DFT-r2SCAN predicts that MoFeCo6 (P4/mmm) has a site moments (Mo) of -0.44 μB and a site moments (Fe) of 3.05 μB.
DFT-r2SCAN gives neutral V(Ba) in nine-layer rhombohedral barium ruthenate (Wyckoff 6c, x = 0, y = 0, z = 0.22, barium-rich) a unrelaxed formation energy of 7.15 eV and a change of net moment of -1 μB.
DFT-r2SCAN predicts that Sc4Cu2In5 (P2/m) has a bulk modulus of 76 GPa.
DFT-r2SCAN predicts that Zr2Ag2Al (Cmmm) has a plasma frequency of 3.95 eV, a rms Fermi velocity of 4.72 ×10⁵ m/s, a resistivity times mean free path of 16.0 ×10⁻¹⁶ Ω m², a lowest plasma frequency of 2.34 eV, a highest plasma frequency of 4.74 eV and a resistivity times mean free path along best axis of 10.9 ×10⁻¹⁶ Ω m².
r2SCAN+rVV10 with HSE06 band edges predicts that tetragonal GeO2 (100) covered by monoclinic ZrO2 (110) has a valence offset (film less substrate) of 0.775 eV and a conduction offset (film less substrate) of 2.23 eV.
DFT-r2SCAN gives Ca3Cu2Sb3 (Cmcm) a states at the Fermi level per eV per atom of its element (Ca 3d) of 0.17, a states at the Fermi level per eV per atom of its element (Cu 3d) of 0.11, a states at the Fermi level per eV per atom of its element (Sb 5s) of 0.020 and a states at the Fermi level per eV per atom of its element (Sb 5p) of 0.40.
RPBE gives the (103) surface of LaRh5Si2 (Immm) an adsorption energy of H by RPBE of -0.633 eV.
r2SCAN + spin-orbit coupling gives ZrTi2Ni2Pd2As4 (Pm) (remark: The undoped crystal's own electrons and holes change the coefficient by 10 μV/K or more up to 10²⁰ per cm³ at 300 K, up to 10²¹ at 600 K and up to 10²¹ at 900 K, and the second set's often at heavier doping and lower temperature too. Those values, of which some even have their sign reversed, hang on the overlap, and on giving electrons and holes the same relaxation time. r2SCAN can close a real gap. HSE06 gives these bands no gap) a undoped Seebeck coefficient (300 K) of -8 μV/K, a undoped Seebeck coefficient (600 K) of 1 μV/K and a undoped Seebeck coefficient (900 K) of 3 μV/K.
DFT-r2SCAN gives a (101)-oriented surface of Cs2CuF6 (I4/mmm) (outermost layer Cs, subsurface 3 F) a surface energy of 0.12 J/m².
DFT-r2SCAN predicts that HfZr3O8 (P1) has an electronic permittivity by r2SCAN of 4.78.
DFT-r2SCAN gives K2Zn(H2P2O7)2·2H2O (P-1) a field gradient Vzz (K) of -1.84 ×10²¹ V/m², a field gradient's asymmetry (K) of 0.36, a quadrupole coupling size (K) of 2.68 MHz, a highest NQR line (K) of 1.37 MHz, a field gradient Vzz (Zn) of -0.65 ×10²¹ V/m² and a field gradient's asymmetry (Zn) of 0.72.
DFT-r2SCAN predicts that L21 HoAu2In has a plasma energy of 6.5 eV, a root mean square Fermi speed of 0.94 ×10⁶ m/s, a states of both spins at Fermi level of 0.38 per eV per atom, an electron phonon coupling lambda of 0.68, a transport electron phonon coupling of 0.69 and a phonon energy below which half of the transport coupling lies of 5.4 meV.
HSE06 + spin-orbit coupling gives holes in Ba3B6O11F2 (P2_1) (remark: The holes are so heavy that they may hop rather than move in bands, which the calculation assumes) a Seebeck coefficient at 300 K (doping 1e+18 per cm³) of 741 μV/K, a Seebeck coefficient at 300 K (doping 1e+19 per cm³) of 543 μV/K, a Seebeck coefficient at 300 K (doping 1e+20 per cm³) of 344 μV/K and a Seebeck coefficient at 300 K (doping 1e+21 per cm³) of 140 μV/K.
HSE06 + spin-orbit coupling gives holes in Ag2Ga2Te3Se (C2) a Seebeck coefficient at 300 K (doping 1e+18 per cm³) of 376 μV/K, a Seebeck coefficient at 300 K (doping 1e+19 per cm³) of 201 μV/K, a Seebeck coefficient at 300 K (doping 1e+20 per cm³) of 97 μV/K and a Seebeck coefficient at 300 K (doping 1e+21 per cm³) of 36 μV/K.
DFT-r2SCAN gives a (0001)-oriented surface of CeGa2 (P6/mmm) (outermost layer Ce, subsurface 2 Ga and, on the other side, outermost layer 2 Ga, subsurface Ce) a mean surface energy of 1.36 J/m² and a mean tensile surface stress averaged over directions of -0.4 N/m.
r2SCAN+U predicts that Ba4LaCrTi4O15 (Cmmm) has a field gradient Vzz (La) of 4.01 ×10²¹ V/m², a field gradient's asymmetry (La) of 0.07, a quadrupole coupling size (La) of 20.0 MHz, a highest NQR line (La) of 4.27 MHz, a field gradient Vzz (Cr) of -1.43 ×10²¹ V/m² and a field gradient's asymmetry (Cr) of 0.89.
DFT-r2SCAN predicts that Be on Ga's site next to Si on As's site in zinc-blende GaAs (F-43m) has a binding energy (positive if they attract) (Be_Ga(-1) + Si_As(-1) → Be_Ga–Si_As(-2)) of -0.59 eV.
r2SCAN+rVV10 with HSE06 band edges predicts that Cmc21 BaZnF4(010) on Fd-3m MgAl2O4(110) has a valence offset (film less substrate) of -2.16 eV and a conduction offset (film less substrate) of -2.27 eV.
r2SCAN+U predicts that Ca2W3O8 (Cm) has an isochoric specific heat at 298 K of 0.321 J/(g K).
r2SCAN+U gives cobalt(II) fluoride (Pbcn) an elastic constant (C44) of 33.5 GPa, an elastic constant (C55) of 46.9 GPa and an elastic constant (C66) of 56.1 GPa.
DFT-r2SCAN gives Ag3Sc3TiSe8 (R-3m) a field gradient Vzz (Ti) of -0.62 ×10²¹ V/m², a field gradient's asymmetry (Ti) of 0.00, a quadrupole coupling size (Ti) of 3.69 MHz and a highest NQR line (Ti) of 0.790 MHz.
DFT-r2SCAN gives Ag4GaAl7 (P-3m1) an electrons per atom (filled shells, Ag 4d) of 9.8, a band centre from the Fermi level (filled shells, Ag 4d) of -5.86 eV, an electrons per atom (filled shells, Ga 4s) of 1.1, a band centre from the Fermi level (filled shells, Ga 4s) of -5.87 eV, an electrons per atom (filled shells, Ga 4p) of 2.0 and a band centre from the Fermi level (filled shells, Ga 4p) of -4.65 eV.
DFT-r2SCAN gives La5Si3O13 (P6_3/m) a field gradient Vzz (Si) of -0.74 ×10²¹ V/m² and a field gradient's asymmetry (Si) of 0.66.
DFT-r2SCAN predicts that Y2ScIn (P4/mmm) has a log moment slope with log volume of 0.47.